r2SCAN gives langasite-type Sr<sub>3</sub>Ga<sub>3</sub>TaSi<sub>2</sub>O<sub>14</sub> (remark: signs depend on the cell's orientation) an electronic EO coefficient r<sub>11</sub>^el of 0.32 pm/V and an electronic EO coefficient r<sub>41</sub>^el of 0.00 pm/V. r2SCAN predicts that Cu<sub>2</sub>Ag<sub>6</sub>Zn<sub>3</sub>Si<sub>2</sub> in P-43m has a magnetic moment per atom of 0.00 μ_B/atom. r2SCAN predicts that Ag10Ge4O13 in P-1 has an avg. Bader charge (Ag) of 0.61 e, an avg. Bader charge (Ge) of 2.42 e and an avg. Bader charge (O) of -1.22 e. r2SCAN gives Ca<sub>3</sub>Ni<sub>6</sub>PtB<sub>2</sub> in R-3m a shortest Ni–B distance of 1.99 Å, a shortest Ni–Pt distance of 2.67 Å, a shortest Ca–Ni distance of 2.90 Å and a shortest Ca–Pt distance of 3.00 Å. r2SCAN gives Li3VO4·6H2O in R3 (at 300 K) a cubic-to-harmonic force ratio in percent at classical thermal displacements of 21. r2SCAN predicts that AgIn(SeO4)2 in C2/m has an electron effective mass along b of 0.34 m₀, an effective mass of electrons at an angle of 12° to the crystallographic a axis of 0.43 m₀ and an electron effective mass at 12° from the normal to the ab plane of 0.52 m₀. PBEsol+D3 predicts that delafossite CuInO<sub>2</sub> (remark: doubtful: the gap is so narrow that the bands may be inverted) has an electron effective mass of 0.45 m₀. WC gives MgTaCo<sub>2</sub> in Fm-3m a magnetic moment per atom of 0.22 μ_B/atom. r2SCAN predicts that SmB2C2 in P4/mbm has an electron-phonon interaction constant λ<sub>el</sub>-ph of 0.46, a Σλ_ν/λ for the three lowest phonon branches (ν = 1–3) of 12 %, a superconducting critical temperature T<sub>c</sub> in the absence of 4f moments of 1.6 K, a superconducting critical temperature T<sub>c</sub> in anisotropic theory with 4f magnetism ignored of 1.8 K, a T<sub>c</sub> (McMillan, no 4f moments) of 2.0 K and an Allen-Dynes superconducting critical temperature in the absence of 4f moments of 2.0 K. HSE06+SOC predicts that electrons in YAs3O9 in Cc has a max. power factor/τ (T = 300 K) of 3.1 ×10¹⁰ W/(m K² s), a max. power factor/τ (T = 600 K) of 8.4 ×10¹⁰ W/(m K² s) and a max. power factor/τ (T = 900 K) of 14 ×10¹⁰ W/(m K² s). r2SCAN gives LaPt<sub>3</sub>Ge in I4mm an avg. Bader charge (La) of 1.69 e, an avg. Bader charge (Pt) of -0.73 e and an avg. Bader charge (Ge) of 0.49 e. r2SCAN gives a (001)-oriented surface of Ti<sub>2</sub>Pt<sub>2</sub>AlSb in I-42d (Ti<sub>2</sub>AlSb-terminated, with 2 Pt beneath, from the bulk band edges) a surface ionisation energy of 4.52 eV. r2SCAN gives schreibersite (Fe<sub>3</sub>P) a largest atomic magnetic moment of 2.66 μB, a magnetisation μ<sub>0M</sub> of 1.79 T, an abs((N_↑ − N_↓)/(N_↑ + N_↓)) at E<sub>F</sub> of 36 % and an energy of the lowest non-ferromagnetic order relative to the ferromagnetic state of 49 meV per magnetic atom. In the lab, it shows an ordered moment of 2.12 μB (Fe3P type, for Fe, Fe(I) site, neutron diffraction) and a saturation magnetisation of 1.19 T (tetragonal, 293 K). r2SCAN gives Ba<sub>2</sub>Pt<sub>4</sub>In<sub>3</sub>Bi in P-4m2 an ε<sub>2</sub>^inter(3 eV) of 6.7 and an ε<sub>2</sub>^inter(5 eV) of 6.7. r2SCAN predicts that YTc<sub>3</sub>B<sub>2</sub> in P6/mmm has a V/N of 13.8 A^3/atom. r2SCAN gives FeCuC in P3m1 a ρ of 7.43 g/cc, a decomposition energy (negative if stable) of 580 meV per atom, an E<sub>coh</sub> of 4.81 eV per atom and a Fermi-level density of states of 0.17 per eV per atom. r2SCAN predicts that CsNaMoCl<sub>6</sub> in P312 (ε<sub>biax</sub> = +2.4% in the (0001) plane, all other strains zero) has a magnetic moment per atom of 0.22 μ_B/atom. HSE06 gives B<sub>3</sub>As<sub>2</sub>Sb in P3m1 (ε<sub>biax</sub> = -2.25% in the (10-10) plane, all other strains zero) a calculated minimum vertical band gap of 2.276 eV. r2SCAN gives LuNiGa in Pnma (remark: metallic, and in good metals electrons carry most of the heat) a Pugh's ratio B/G of 2.97, a longitudinal elastic wave velocity (v<sub>l</sub>) of 4.00 km/s, a transverse sound velocity of 1.93 km/s, an average sound velocity of 2.16 km/s, a Debye temperature of 252 K and a minimum lattice thermal conductivity κ<sub>min</sub> of 0.67 W m⁻¹ K⁻¹. r2SCAN+rVV10 predicts that amorphous Ge<sub>29</sub>Te<sub>71</sub> (remark: a learned potential made the glass) has a mass density of 5.396 g/cc, a modulus of elasticity of 20.706 GPa, a mean number of nearest neighbours of 2.627, a mean bond distance of 2.674 Å and an energy of formation ΔE<sub>f</sub> of 0.065 eV per atom. WC gives L1₂-ordered Pt<sub>3</sub>Ag (+0.75% strain applied along the [111] axis) an average Fermi velocity of 4.169 10⁵ m/s. rev-vdW-DF2 predicts that VSeTe in C2/m (remark: doubtful: it includes the strain energy of another functional's geometry) has a heat of formation of -0.49 eV per atom. r2SCAN+SOC predicts that electron carriers in CuAu-I GaAlAs<sub>2</sub> has a thermopower at 900 K for a doping level of 1e+18 cm⁻³ of -542 uV/K, a thermopower at 900 K for a doping level of 1e+19 cm⁻³ of -349 uV/K, a thermopower at 900 K for a doping level of 1e+20 cm⁻³ of -191 uV/K and a thermopower at 900 K for a doping level of 1e+21 cm⁻³ of -103 uV/K. r2SCAN+rVV10 and r2SCAN predicts that NdBr<sub>3</sub> in Cmcm has a dimensionless Fröhlich coupling strength for electrons of 2.94, an electron polaron binding energy E<sub>p</sub> of 68 meV, a polaron effective mass m*<sub>p</sub> (electron) of 2.0 m₀, a hole Fröhlich parameter α<sub>h</sub> of 3.00, a hole polaron stabilization energy of 70 meV and an effective longitudinal optical phonon frequency of 22 meV.